First-principles data

PET-OMat-S (machine-learned potential) predicts that Au10VTa in Imm2 (remark: not the ground state) has a volume of 17.5 Å³ per atom.
the study of a defect (r²SCAN, against HSE06's band edges) predicts that the Li interstitial in ZnCd3Te4 in I-42m has a defect's formation energy in mid-gap, under the growth that favours it of 0.13 eV and an interstitial's formation energy in mid-gap, from its element of -1.10 eV.
r²SCAN + SOC gives hole carriers in AuK3Ge4 in Pmmn (remark: The undoped crystal's own electrons and holes change the coefficient by 10 μV/K or more up to 10¹⁸ per cm³ at 900 K, and the second set's often at heavier doping and lower temperature too. Those values hang on the gap, and on giving electrons and holes the same relaxation time. r2SCAN usually makes a gap too narrow. HSE06 gives these bands a gap of 1.13 eV) a Seebeck coefficient at 600 K (doping 1e+18 per cm³) of 652 μV/K, a Seebeck coefficient at 600 K (doping 1e+19 per cm³) of 455 μV/K, a Seebeck coefficient at 600 K (doping 1e+20 per cm³) of 258 μV/K and a Seebeck coefficient at 600 K (doping 1e+21 per cm³) of 104 μV/K.
r²SCAN+rVV10 gives Ga27Cs8Sb19(21-31) in R3 (remark: may be polar) a surface energy of 0.64 J/m².
PBEsol gives ZnPt4Mg3 in I4/mmm (remark: without LO-TO splitting) a highest zone-center phonon frequency of 342 cm⁻¹.
r2SCAN gives Ru2NbHf in Pmma a states at Fermi level with spin-orbit coupling of 0.72 per eV per atom and a cohesive energy with spin-orbit coupling of 6.69 eV/atom.
r²SCAN+rVV10 predicts that amorphous Zr58Hf15Sc14Ta13 oxide (remark: a learned potential made the glass; this method failed its lab check; its conductivities tend to be low) has a Allen-Feldman thermal conductivity (600 K) of 1.14 W/(m K).
MACE-MPA-0 (machine-learned potential) predicts that CoCdOS in P4/nmm (remark: doubtful: it relaxed to a cell whose proportions differ from the given one's by over 8%) has a volume of 17.8 Å³ per atom.
r2SCAN predicts that Fe2MnGe in F-43m has a plasma frequency of 5.73 eV, a rms Fermi velocity of 5.30 ×10⁵ m/s, a resistivity times mean free path of 9.85 ×10⁻¹⁶ Ω m² and a spin polarisation of current of 79 %.
r2SCAN gives Zr7Hf2 in P-62m a resistivity times mean free path along worst axis of 21.6 ×10⁻¹⁶ Ω m².
Experimentally, Mn2GeO4 (δ, Sr2PbO4 type, Pbam) has a density of 5.69 g/cm³ (powder, X-ray density). r²SCAN+U predicts that manganese orthogermanate in Fd-3m has a density of 5.22 g/cm³ and an energy above competing phases of 6 meV/atom.
r²SCAN shifted to the HSE06 gap gives Nb2Te4O13 in P-1 a refractive index at long wavelengths of 2.16, an electronic permittivity of 4.67, a refractive index at 589 nm of 2.24, a birefringence at long wavelengths of 0.173, a birefringence at 589 nm of 0.193 and a Abbe number of 21.